spinel cobalt rhodite(100) slab / r²SCAN (remark: on (100), O next to Co, H to O) / energy of dissociatively adsorbed H2O with adjacent fragments, using the r²SCAN functional -1.42 eV